- langbeinite-type Cs₂Mo₃Ni₂O₁₂: r2SCAN+U volume of the unit cell 1251 Å³, number of formula units Z 4
- AgBi₃O₆ [P2/m, #10]: MACE-MPA-0 (machine-learned potential) unit cell volume (Z = 1) 159.8 Å³, volume per atom 15.98 Å³
- Ba2SrTeO6 [C2/m]: DFT (r2SCAN) volume of the unit cell (20 atoms) 318.2 Å³, volume per atom 15.91 Å³
- HgPbSSe [P6̄m2, #187]: PBE+D3(BJ) unit-cell volume 253.9 Å³, number of atoms in the cell 8